Within r2SCAN, NaHoWO4(SeO4) (I-4) is found to have a splitting between the lowest and second-lowest conduction bands of 0.09 eV, an effective mass of holes of 6.2 m₀, a hole DOS effective mass of 19 m₀ and a valence-band effective DOS at room temperature of 2e+21 cm⁻³.